With r2SCAN+rVV10, we obtain for LaAgMgTe3 (space group P2_1/m) an elastic constant (C46) of -0.7 GPa.
With r2SCAN+rVV10, we obtain for a (110)-oriented surface of LaMoO4 (space group P2_1/c) (remark: perhaps lowered by a distortion) a surface energy of 0.98 J/m2.
Calculations on holes in Ga2Al4O9 (space group P-3c1) with HSE06 + spin-orbit coupling yield a highest power factor over relaxation time (300 K) of 19 ×10¹⁰ W/(m K² s) and a highest power factor over relaxation time (600 K) of 31 ×10¹⁰ W/(m K² s).
With r2SCAN, we obtain for Ti4MnIr (space group P4/mmm) (remark: doubtful) a formation energy of -0.40 eV/atom.